PtCuZn4 (space group C2/m) / r²SCAN / energy above hull: 54 meV/atom / cohesive energy: 2.85 eV/atom / states at Fermi level: 0.28 per eV per atom / unenhanced Sommerfeld coefficient: 3.96 mJ/(mol K²) / density: 10.62 g/cm³ / formation energy with spin-orbit coupling: -0.265 eV/atom
strontium zinc arsenide (Sr2ZnAs2) (space group Ibam, no. 72) / r²SCAN+rVV10 / vibrational entropy (50 K): 25.0 J/(mol K) / vibrational entropy (100 K): 76.0 J/(mol K) / vibrational entropy (200 K): 149.5 J/(mol K) / vibrational entropy (298 K): 197.0 J/(mol K) / vibrational entropy (600 K): 282.5 J/(mol K) / vibrational entropy (1000 K): 346.0 J/(mol K)
CuAsTeO6 (space group P-31c, no. 163) / r²SCAN / energy above hull: 108 meV/atom / cohesive energy: 3.86 eV/atom / states at Fermi level: 0.20 per eV per atom / unenhanced Sommerfeld coefficient: 4.23 mJ/(mol K²) / density: 5.92 g/cm³ / formation energy with spin-orbit coupling: -0.951 eV/atom
barium strontium silver germanide (BaSrAgGe3) (space group Fmmm, no. 69) / r²SCAN / energy above hull: 5 meV/atom / cohesive energy: 3.66 eV/atom / states at Fermi level: 0.14 per eV per atom / unenhanced Sommerfeld coefficient: 1.98 mJ/(mol K²) / density: 5.69 g/cm³
NbAsTe (space group Immm, no. 71) / r²SCAN / energy above hull: 82 meV/atom / cohesive energy: 4.36 eV/atom / states at Fermi level: 0.48 per eV per atom / unenhanced Sommerfeld coefficient: 3.39 mJ/(mol K²) / density: 7.65 g/cm³ / formation energy with spin-orbit coupling: -0.503 eV/atom
platinum vanadium germanide (Pt2VGe) (space group Pmma, no. 51) / r²SCAN / energy above hull: 61 meV/atom / cohesive energy: 5.49 eV/atom / states at Fermi level: 0.53 per eV per atom / unenhanced Sommerfeld coefficient: 5.04 mJ/(mol K²) / density: 13.82 g/cm³ / formation energy with spin-orbit coupling: -0.493 eV/atom
Mg-Pt-Au compound Mg4Pt3Au (space group R-3m, no. 166) / r²SCAN / energy above hull: 33 meV/atom / cohesive energy: 4.22 eV/atom / states at Fermi level: 0.32 per eV per atom / unenhanced Sommerfeld coefficient: 6.08 mJ/(mol K²) / density: 11.44 g/cm³ / formation energy with spin-orbit coupling: -0.770 eV/atom
cobalt platinum ruthenium oxide (CoPtRuO6) (space group P-31c, no. 163) / r²SCAN+U / energy above hull: 88 meV/atom / states at Fermi level: 0.48 per eV per atom / unenhanced Sommerfeld coefficient: 10.26 mJ/(mol K²) / density: 7.80 g/cm³ / formation energy with spin-orbit coupling: -0.956 eV/atom
NF3 (space group P2_13, no. 198) / a learned potential, harmonic, at constant volume, on a structure that the potential relaxed and DFT didn't / harmonic heat capacity at 298 K by a learned potential: 69.2 J/(mol K)
scandium manganese platinum carbide (Sc2MnPtC) (space group P4/mmm, no. 123) / r²SCAN / energy above hull: 0.0 meV/atom / cohesive energy: 5.71 eV/atom / states at Fermi level: 0.33 per eV per atom / unenhanced Sommerfeld coefficient: 3.90 mJ/(mol K²) / density: 7.58 g/cm³ / formation energy with spin-orbit coupling: -0.780 eV/atom
Ca3Ag7Ge4 (space group C2/m) / r²SCAN / energy above hull: 62 meV/atom / cohesive energy: 3.28 eV/atom / states at Fermi level: 0.33 per eV per atom / unenhanced Sommerfeld coefficient: 10.9 mJ/(mol K²) / density: 6.82 g/cm³
Y-Co-Ir-Rh compound Y2CoIr2Rh (space group C2/m, no. 12) / PBEsol+DMFT / electronic heat capacity coefficient γ: 11.826 mJ/(mol K²)
Cu-Ag-Zn-Ga compound Cu4AgZn4Ga (space group P4/m, no. 83) / a learned potential, quasi-harmonic to first order, at constant pressure, without any electrons' part, on a structure that the potential relaxed and DFT didn't / heat capacity at constant pressure at 300 K by a learned potential: 250 J/(mol K)
cesium copper fluoride (Cs2CuF4) (space group Cmce, no. 64) / r²SCAN / isochoric heat capacity (50 K): 60.9 J/(mol K) / isochoric heat capacity (100 K): 106.4 J/(mol K) / isochoric heat capacity (200 K): 145.6 J/(mol K) / isochoric heat capacity (298 K): 159.6 J/(mol K) / isochoric heat capacity (600 K): 170.1 J/(mol K) / isochoric heat capacity (1000 K): 172.9 J/(mol K)
ordered Sc0.5Ga0.5N (space group Pna2_1, no. 33) / PBEsol, harmonic, at constant volume / harmonic heat capacity at 298 K by PBEsol: 36.8 J/(mol K)
C15 TaV2 (space group Fd-3m) / PBEsol+DMFT / electronic heat capacity coefficient γ: 17.646 mJ/(mol K²)
HgAg4Ge2S7 (space group Cc, no. 9) / r²SCAN / isochoric heat capacity (50 K): 133 J/(mol K) / isochoric heat capacity (100 K): 216 J/(mol K) / isochoric heat capacity (200 K): 295 J/(mol K) / isochoric heat capacity (298 K): 322 J/(mol K) / isochoric heat capacity (600 K): 342 J/(mol K) / isochoric heat capacity (1000 K): 347 J/(mol K)
Sr4MnTiO8 (space group Cmmm) / r²SCAN+U / vibrational entropy (50 K): 15 J/(mol K) / vibrational entropy (100 K): 71 J/(mol K) / vibrational entropy (200 K): 196 J/(mol K) / vibrational entropy (298 K): 300 J/(mol K) / vibrational entropy (600 K): 517 J/(mol K) / vibrational entropy (1000 K): 687 J/(mol K)
AgAl with Pd on 4 of 10 Ag sites and Zn on 5 of 10 Al sites / r²SCAN (remark: it fails the test of stability) / volume change on forming from the elements: -0.765 % / heat of formation: -0.168 eV/atom / energy above competing phases: 0.24 eV/atom
skutterudite Os4YP12 / r²SCAN / energy above hull: 48 meV/atom / cohesive energy: 5.20 eV/atom / states at Fermi level: 0.26 per eV per atom / unenhanced Sommerfeld coefficient: 10.5 mJ/(mol K²) / density: 7.69 g/cm³ / formation energy with spin-orbit coupling: -0.648 eV/atom
samarium silver uranium oxide (SmAgUO5) (space group P2_1/c, no. 14) / PET-OMat, harmonic, on a structure that the potential relaxed and DFT didn't / ratio of the lowest phonon gap's upper edge to its lower (1 if there is no gap) by a learned potential: 1.05 / zero-point energy by a learned potential: 50.5 meV per atom / vibrational entropy at 298 K by a learned potential: 216.8 J/(mol K)
vanadium gold carbide (V2AuC) (space group R-3m, no. 166) / r²SCAN / energy above hull: 17 meV/atom / cohesive energy: 5.53 eV/atom / states at Fermi level: 0.55 per eV per atom / unenhanced Sommerfeld coefficient: 5.16 mJ/(mol K²) / density: 10.4 g/cm³ / formation energy with spin-orbit coupling: -0.448 eV/atom
Ta-Co compound TaCo2 (space group Fd-3m, no. 227) / PBEsol+DMFT / electronic heat capacity coefficient γ: 17.283 mJ/(mol K²)
Pd-Pt-Cu compound Pd4Pt5Cu2 (space group C2/m, no. 12) / r²SCAN / energy above hull: 20 meV/atom / cohesive energy: 4.86 eV/atom / states at Fermi level: 1.18 per eV per atom / unenhanced Sommerfeld coefficient: 30.5 mJ/(mol K²) / density: 15.89 g/cm³ / formation energy with spin-orbit coupling: -0.079 eV/atom
strontium platinum nitride (Sr2PtN2) (space group I4/mmm, no. 139) / r²SCAN / isochoric heat capacity (50 K): 34.5 J/(mol K) / isochoric heat capacity (100 K): 68.5 J/(mol K) / isochoric heat capacity (200 K): 96.5 J/(mol K) / isochoric heat capacity (298 K): 108.0 J/(mol K) / isochoric heat capacity (600 K): 119.5 J/(mol K) / isochoric heat capacity (1000 K): 122.5 J/(mol K)
calcium nickel silver germanide (CaNiAgGe2) (space group I-4m2, no. 119) / r²SCAN / energy above hull: 114 meV/atom / cohesive energy: 3.81 eV/atom / states at Fermi level: 0.53 per eV per atom / unenhanced Sommerfeld coefficient: 6.20 mJ/(mol K²) / density: 6.37 g/cm³
copper manganese aluminum telluride (Cu2MnAlTe4) (space group I-42m, no. 121) / r²SCAN+rVV10 / vibrational entropy (50 K): 55.2 J/(mol K) / vibrational entropy (100 K): 131.2 J/(mol K) / vibrational entropy (200 K): 243.2 J/(mol K) / vibrational entropy (298 K): 317.6 J/(mol K) / vibrational entropy (600 K): 453.6 J/(mol K) / vibrational entropy (1000 K): 554.4 J/(mol K)
Mg-Rh-Ag compound Mg4Rh2Ag3 (space group P-3m1, no. 164), (10-10) facet, slab thickness = 7.7 Å / PBEsol+DMFT / electronic heat capacity coefficient γ: 8.415 mJ/(mol K²)
Sc-Ti-Co-Zn compound ScTiCoZn (space group P4mm, no. 99) / PBEsol+DMFT / electronic heat capacity coefficient γ: 12.736 mJ/(mol K²)
YRh2Au (space group P4/mmm) / r²SCAN / energy above hull: 52 meV/atom / cohesive energy: 5.21 eV/atom / states at Fermi level: 0.77 per eV per atom / unenhanced Sommerfeld coefficient: 7.24 mJ/(mol K²) / density: 11.92 g/cm³ / formation energy with spin-orbit coupling: -0.611 eV/atom
Y-Co-Ag compound Y3CoAg2 (space group P4/mmm, no. 123) / PBEsol+DMFT / electronic heat capacity coefficient γ: 21.420 mJ/(mol K²)
a-Zn11.1Sn10.7Zr8.4Al8.1O61.6 / r²SCAN+rVV10 (remark: a learned potential made the glass) / vibrational entropy at 300 K: 2.30 k_B per atom / zero-point energy: 70.3 meV/atom